Simulation summary

compound & symmetry & functional & remark & result \\
\hline
SrRe$_2$O$_8$ (strontium perrhenate) & P4/nbm, No. 125 & r²SCAN & - & volume of the conventional unit cell 928.0 Å³; number of formula units Z 4; volume per atom 21.09 Å³ \\
Cu2CrGeO5 & P4/nmm & PBE+U & - & volume of the conventional unit cell (18 atoms) 204.3 Å³ \\
ThCrS3 & Pnma & SevenNet-0 (machine-learned potential) & not the ground state & conventional cell volume (20 atoms) 416.6 Å³ \\
TaNb$_2$Se$_6$H$_3$ & Cc, No. 9 & rVV10 & - & cell volume (Z = 4) 837.3 Å³; volume per atom 17.44 Å³ \\
HfSnPtSe$_6$ & P3m1, No. 156 & rev-vdW-DF2 & - & cell volume V 216.9 Å³; number of atoms in the cell 9 \\
HfTiO$_4$ (hafnium titanate) & P4/nmm, No. 129 & GGA-PBEsol & - & unit cell volume (12 atoms) 118.4 Å³ \\
HgHfF$_6$ & R-3, No. 148 & GGA-PBEsol & doubtful & volume of the unit cell (hexagonal axes) 443.9 Å³; number of atoms in the cell 24; volume per atom 18.50 Å³ \\
BiNbO$_4$ (bismuth orthoniobate) & Cmc2$_1$, No. 36 & HSE & - & unit cell volume 333.7 Å³; number of atoms in the cell 24; volume per atom 13.90 Å³ \\